Calculated properties

r2SCAN+rVV10 predicts that NaAuNpSe3 (Cmcm) has an occupied Se 4p band centre relative to the VBM of -2.47 eV.

r2SCAN gives AuInS2 (P2/c) an occupied S 3p band centre relative to the VBM of -3.10 eV.

r2SCAN gives BiCuGe2S6 (C2/c) an occupied Ge 4s band centre relative to the VBM of -10.72 eV, a germanium 4p occupation number per atom of 2.1, a sulfur 3p occupation number per atom of 4.6 and an occupied S 3p band centre relative to the VBM of -3.20 eV.

r2SCAN+rVV10 gives K2GeTe4 (P21/c) an occupied Te 5s band centre relative to the VBM of -10.32 eV, a tellurium 5p occupation number per atom of 4.5 and an occupied Te 5p band centre relative to the VBM of -1.73 eV.

r2SCAN+rVV10 predicts that Rb2SnSe2S (P-1) has an occupied Se 4p band centre relative to the VBM of -0.86 eV, a sulfur 3p occupation number per atom of 4.8 and an occupied S 3p band centre relative to the VBM of -2.04 eV.

r2SCAN+rVV10 gives Cs2ZrI5Br (I4mm) an occupied Br 4p band centre relative to the VBM of -2.26 eV.

r2SCAN+rVV10 predicts that RbCaSbBr6 (P312) has an occupied Br 4p band centre relative to the VBM of -1.73 eV.

r2SCAN+rVV10 predicts that Pu3TeCl7 (P3m1) has an occupied Te 5p band centre relative to the VBM of -1.14 eV, a chlorine 3p occupation number per atom of 5.3 and an occupied Cl 3p band centre relative to the VBM of -3.69 eV.